Simulation summary

| Compound | Space group | Theory | Result |
|---|---|---|---|
| AuBi2As | R3m | r2SCAN+rVV10 | interband part of Im ε(ω) at a photon energy of 0.5 eV 107; interband part of Im ε(ω) at a photon energy of 0.75 eV 120; interband part of Im ε(ω) at a photon energy of 1 eV 92; interband part of Im ε(ω) at a photon energy of 1.25 eV 63; interband part of Im ε(ω) at a photon energy of 1.5 eV 43; interband part of Im ε(ω) at a photon energy of 2 eV 28 |
| BaGa2Al2 | I4/mmm | r²SCAN | interband part of Im ε(ω) at a photon energy of 3 eV 19; interband part of Im ε(ω) at a photon energy of 5 eV 4.7 |
| Au4 Mg2 Sr1 Zn1 | R-3m | r²SCAN | interband part of Im ε(ω) at a photon energy of 3 eV 7.4; interband part of Im ε(ω) at a photon energy of 5 eV 2.9 |
| Nb3 Pd1 Ta4 | P4/mmm | r²SCAN | interband part of Im ε(ω) at a photon energy of 0.5 eV 104; interband part of Im ε(ω) at a photon energy of 0.75 eV 74; interband part of Im ε(ω) at a photon energy of 1 eV 51; interband part of Im ε(ω) at a photon energy of 1.25 eV 38; interband part of Im ε(ω) at a photon energy of 1.5 eV 26; interband part of Im ε(ω) at a photon energy of 2 eV 19 |
| Ga3 Pt1 Sr2 | Pmm2 | r²SCAN | interband part of Im ε(ω) at a photon energy of 3 eV 6.2; interband part of Im ε(ω) at a photon energy of 5 eV 4.4 |
| P1 Pd8 Si2 | C2/m | r²SCAN | interband part of Im ε(ω) at a photon energy of 3 eV 11; interband part of Im ε(ω) at a photon energy of 5 eV 6.6 |
| Au1 O1 Y3 | Cmcm | r²SCAN | interband part of Im ε(ω) at a photon energy of 0.5 eV 40; interband part of Im ε(ω) at a photon energy of 0.75 eV 31; interband part of Im ε(ω) at a photon energy of 1 eV 24; interband part of Im ε(ω) at a photon energy of 1.25 eV 22; interband part of Im ε(ω) at a photon energy of 1.5 eV 22; interband part of Im ε(ω) at a photon energy of 2 eV 13 |
| Ac2 Ce1 Cr1 O6 | Fm-3m | r2SCAN+U | interband part of Im ε(ω) at a photon energy of 3 eV 0.31; interband part of Im ε(ω) at a photon energy of 5 eV 1.1 |
| As1 Mo2 S2 | P21/m | r²SCAN | interband part of Im ε(ω) at a photon energy of 3 eV 16; interband part of Im ε(ω) at a photon energy of 5 eV 11 |
| As1 Cr1 Zr1 | P-62m | r²SCAN | interband part of Im ε(ω) at a photon energy of 3 eV 13; interband part of Im ε(ω) at a photon energy of 5 eV 9.5 |
| Al1 B2 Mo2 Ru5 | P4/mbm | r²SCAN | interband part of Im ε(ω) at a photon energy of 0.5 eV 47; interband part of Im ε(ω) at a photon energy of 0.75 eV 25; interband part of Im ε(ω) at a photon energy of 1 eV 27; interband part of Im ε(ω) at a photon energy of 1.25 eV 34; interband part of Im ε(ω) at a photon energy of 1.5 eV 41; interband part of Im ε(ω) at a photon energy of 2 eV 33 |
| Al4 Rh1 Si2 Sr1 | P4/mmm | r²SCAN | interband part of Im ε(ω) at a photon energy of 0.5 eV 32; interband part of Im ε(ω) at a photon energy of 0.75 eV 31; interband part of Im ε(ω) at a photon energy of 1 eV 20; interband part of Im ε(ω) at a photon energy of 1.25 eV 21; interband part of Im ε(ω) at a photon energy of 1.5 eV 23; interband part of Im ε(ω) at a photon energy of 2 eV 21 |
| Pd11 Si1 Sr1 | C2/m | r²SCAN | interband part of Im ε(ω) at a photon energy of 3 eV 12; interband part of Im ε(ω) at a photon energy of 5 eV 4.8 |
| Hf1 Nb1 Pt1 Ti1 | P4mm | r²SCAN | interband part of Im ε(ω) at a photon energy of 3 eV 12; interband part of Im ε(ω) at a photon energy of 5 eV 10 |
| Ga4 Ir3 Mg1 Y2 | P-4m2 | r²SCAN | interband part of Im ε(ω) at a photon energy of 0.5 eV 85; interband part of Im ε(ω) at a photon energy of 0.75 eV 58; interband part of Im ε(ω) at a photon energy of 1 eV 36; interband part of Im ε(ω) at a photon energy of 1.25 eV 26; interband part of Im ε(ω) at a photon energy of 1.5 eV 22; interband part of Im ε(ω) at a photon energy of 2 eV 15 |
| C3 N3 Ti8 Zn2 | P-3m1 | r²SCAN | interband part of Im ε(ω) at a photon energy of 3 eV 13; interband part of Im ε(ω) at a photon energy of 5 eV 11 |